Q: What does r2SCAN+rVV10 give for VSe2 (space group C2/m)?
A: The unscreened Drude plasma energy is 1.93 eV, the lowest principal unscreened plasma frequency is 0.38 eV, the lowest plasmon energy ħω_pl is 6.88 eV, the solar absorptance αs (opaque) is 58 %, the T_vis of a 10 nm film is 42 % and the width of the energy range where the principal components of Re ε differ in sign is 0.00 eV.

Q: What does r²SCAN give for AcRePO (space group P4/nmm)?
A: The unscreened Drude plasma energy is 3.66 eV, the lowest principal unscreened plasma frequency is 0.28 eV, the interband transition threshold is 0.45 eV, the solar absorptance αs (opaque) is 60 %, the T_vis of a 10 nm film is 40 % and the width of the energy range where the principal components of Re ε differ in sign is 0.43 eV.

Q: What does r²SCAN give for LaPtCuSi2 (space group I-4m2)?
A: The unscreened Drude plasma energy is 5.12 eV, the lowest principal unscreened plasma frequency is 4.68 eV, the lowest plasmon energy ħω_pl is 14.58 eV, the solar absorptance αs (opaque) is 45 %, the T_vis of a 10 nm film is 33 % and the width of the energy range where the principal components of Re ε differ in sign is 0.00 eV.

Task: estimate the r²SCAN result for Li5Tl2 (space group R-3m).
Answer: unscreened Drude plasma energy 5.83 eV, lowest principal unscreened plasma frequency 5.75 eV, lowest plasmon energy ħω_pl 10.39 eV, localized surface plasmon resonance quality factor −ε1/ε2 at 633 nm 1.1, solar absorptance αs (opaque) 31 % and T_vis of a 10 nm film 49 %